MnTiTe4 [P-3m1] was studied in DFT-LDA, where its magnetic moment equals 2.29 μB per formula unit.
Within r²SCAN+rVV10, Os2Th4I3 [P-3m1] is found to have a magnetic moment of 0.00 μB per formula unit.
ABW-type AlRbSiO4 was studied in PBE0, where its magnetic moment equals 0.00 μB per formula unit.
CoLi3Na3Cl8 [R-3m] was studied in r²SCAN+U, where its magnetic moment equals 0.00 μB per formula unit.